Calculated properties

Ba₃Pt₇Au₈ [Cmmm], point defect V_Pt⁰, in the platinum-rich limit | r2SCAN | E_f 1.06 eV
Ni₆CuGe [P6̄m2], point defect V_Ni⁰ (site 1 of 2), 24-atom simulation cell, with respect to the elemental phases | r2SCAN (remark: doubtful: it includes the strain energy of another functional's geometry) | E_f 1.07 eV
LaRhSb₂ [C2/m], point defect Sbᵢ⁰, 32-atom simulation cell, with respect to the elemental phases | HSE06 (remark: doubtful: it includes the strain energy of another functional's geometry) | E_f 1.14 eV
W₂TiMoTe₈ [Pmm2], point defect V_Te⁰ (next to 2 Mo and 1 W), 24-atom simulation cell, with respect to the elemental phases | r2SCAN (remark: doubtful: it includes the strain energy of another functional's geometry) | E_f 3.01 eV